Ni15Zn4Al in P4/mmm, (115) surface by r2SCAN (remark: on (115), O next to Al, H to Al and Ni) -> barrier to splitting gaseous H2O in r2SCAN 0.17 eV, barrier to splitting adsorbed H2O in r2SCAN 0.56 eV, transition-state energy for splitting H2O in r2SCAN 0.17 eV